Computed values

crystal & space group & method & result \\
\hline
Re(0001)/BAs(110) interface & - & r2SCAN+rVV10 & shortest interatomic distance across the interface 2.08 Å; interfacial dipole 0.376 eV \\
RbAgPu2Cl8 & P2/m & r2SCAN+rVV10 shifted to the HSE06 gap & static refractive index n(0) 1.73; electronic part of the relative permittivity (ε_el) 2.98; n(589 nm) 1.75; Δn(λ → ∞) 0.095; optical anisotropy Δn (589 nm) 0.106; Abbe value 40 \\